formula	space group	theory	largest eigenvalue of the hole effective mass tensor [m0]	m$_h$* (DOS) [m0]	VB effective density of states at 300 K [per cm³]
Ag$_2$CuSbS$_4$	I-42m	HSE06 with spin–orbit coupling	0.68	1.0	2.7e+19